First-principles data

monoclinic ScSbO4 (P2/c), wavelength: 193, thickness: 2000, diameter: 80, bias: 5, gap: HSE06, bands: semilocal | a photodiode's simulation (drift-diffusion, with HSE06's gap and AMSET on r2SCAN's bands) | photodiode 3 dB bandwidth 5.49 GHz | quantum efficiency η at λ = 193 nm 100 % | efficiency-bandwidth product 5.49 GHz | saturation photocurrent per unit area 600.6 A/cm²
orthorhombic ScZr2Fe (Pnma), W incorporated on the Sc sublattice, 12.5% W | r²SCAN | cell length a 6.258 Å | cell parameter along the b axis 8.884 Å | c-axis lattice parameter 5.704 Å | doped-site bond distance d_avg, averaged over the 2 nearest neighbours 2.380 Å | atomic volume change ΔΩ/Ω_0 -1.392 %